Calculated properties

We ran r2SCAN meta-GGA on tetragonal NbMnAs (P4/nmm) and found that its cell volume V (Z = 2) is 89.04 Å³. We ran r²SCAN+U on tetragonal Ca₃CoO₅ (P4/ncc) and found that its cell volume V (36 atoms) is 488.9 Å³ and its volume per atom is 13.58 Å³. When orthorhombic EuB₂C (Pbam) is calculated with PBE+U, the cell volume V is 193.0 Å³ and the number of formula units Z is 4. We ran r2SCAN meta-GGA on monoclinic Ba₂CuZn₂ (C2/m) and found that its cell volume V (20 atoms) is 601.0 Å³ and its volume per atom is 30.05 Å³. When monoclinic Sn₂TeSe₃ (C2/m) is calculated with DFT-LDA, the cell volume V is 630.1 Å³ and the number of formula units Z is 4. When monoclinic CaCdV₂O₇ (C2) is calculated with r2SCAN meta-GGA, the cell volume V is 318.9 Å³, the number of formula units Z is 2 and the volume per atom is 14.50 Å³. We ran r2SCAN meta-GGA on monoclinic CsGaO₂ (C2/m) and found that its cell volume V (8 atoms) is 118.4 Å³. We ran r²SCAN+rVV10 on monoclinic Na₂ZrTeSe₂ (C2/m) and found that its cell volume V (Z = 4) is 619.4 Å³. When trigonal Sc₂MnOs₂Sn (P3̄m1) is calculated with r2SCAN meta-GGA, the cell volume V (Z = 1) is 101.3 Å³. We ran SevenNet-l3i5 (machine-learned potential) on hexagonal TaWMo₂P₄ (P6̄m2) and found that its cell volume V is 145.7 Å³ and its number of atoms in the cell is 8. We ran DFT (PBEsol) on cubic LiPdAl₂ (Fm3̄m) and found that its cell volume V (Z = 4) is 221.2 Å³ and its volume per atom is 13.83 Å³. When rhombohedral HgIn₄Sb₄Se (R3m) is calculated with r2SCAN meta-GGA, the cell volume V (hexagonal axes, 30 atoms) is 1027 Å³. When rhombohedral B₂NAs (R3m) is calculated with MACE-MPA-0 (machine-learned potential), the cell volume V (hexagonal axes) is 120.1 Å³, the number of formula units Z is 3 and the volume per atom is 10.01 Å³. We ran r²SCAN+rVV10 on orthorhombic Cu₂AsF (Cmcm) and found that its cell volume V (16 atoms) is 215.5 Å³. When tetragonal Ti₈Ta (I4/mmm) is calculated with r²SCAN+D3(BJ)-ATM, the cell volume V is 309.6 Å³ and the number of formula units Z is 2. We ran r²SCANh on Rb2Zn5As4 (Cmcm) and found that its cell volume V is 968.9 Å³ and its number of atoms in the cell is 44. We ran vdW-DF2 on Ca12Al14O33 (I-4) and found that its cell volume V is 1803 Å³ and its number of formula units Z is 2. We ran r2SCAN meta-GGA on tetragonal TaPt₅Al (P4/mmm) and found that its cell volume V (7 atoms) is 110.7 Å³ and its volume per atom is 15.81 Å³. We ran r2SCAN meta-GGA on hexagonal NaTlIn₂C₂ (P6̄m2) and found that its cell volume V is 121.5 Å³ and its number of atoms in the cell is 6. We ran HSEsol on tetragonal RbLiZnSe₂ (I4̄m2) and found that its cell volume V (Z = 2) is 236.2 Å³ and its volume per atom is 23.62 Å³. When KGaF4 (Cmcm) is calculated with r2SCAN meta-GGA, the cell volume V is 352.3 Å³ and the number of formula units Z is 4. We ran MS-B86bl on tetragonal AgAlSiSe₄ (I4̄) and found that its cell volume V (14 atoms) is 356.4 Å³. We ran DFT (PBEsol) on orthorhombic MgCd₃Te₂Se₂ (Cmm2) and found that its cell volume V (16 atoms) is 491.6 Å³ and its volume per atom is 30.72 Å³. When rhombohedral CoPdNi₂ (R3m) is calculated with DFT (PBEsol), the cell volume V (hexagonal axes, 12 atoms) is 139.7 Å³. We ran MACE-MPA-0 (machine-learned potential) on orthorhombic InBi₃S₂SeTe₃ (Imm2) and found that its cell volume V is 603.6 Å³, its number of atoms in the cell is 20 and its volume per atom is 30.18 Å³. When tetragonal ScGaAlN₃ (I4mm) is calculated with DFT (PBEsol), the cell volume V is 117.0 Å³, the number of formula units Z is 2 and the volume per atom is 9.746 Å³. We ran DFT-LDA on orthorhombic black P and found that its cell volume V (8 atoms) is 141.4 Å³. We ran r2SCAN meta-GGA on trigonal Cu₂InScO₄ (P3̄m1) and found that its cell volume V (8 atoms) is 105.5 Å³ and its volume per atom is 13.18 Å³. When U3Si (I4/mcm) is calculated with RPBE, the cell volume V is 313.1 Å³ and the number of formula units Z is 4. When hexagonal NaSnN (P6₃mc) is calculated with DFT (PBEsol), the cell volume V (6 atoms) is 104.0 Å³. When hexagonal Zr₆NiSn₂H₁₀ (P6̄2c) is calculated with r2SCAN meta-GGA, the cell volume V is 419.9 Å³, the number of formula units Z is 2 and the volume per atom is 11.05 Å³. When trigonal YScGaN₃ (P3m1) is calculated with PET-OMAD-S+D3(BJ) (machine-learned potential), the cell volume V is 67.79 Å³ and the number of atoms in the cell is 6.